compound; symmetry; case; functional; defect's formation energy in mid-gap, under the growth that favours it [eV]
magnesium metasilicate (MgSiO₃); No. 61; Pb_Si; the study of a defect (r²SCAN, against HSE06's band edges, with one trapped carrier's self-interaction removed); 2.48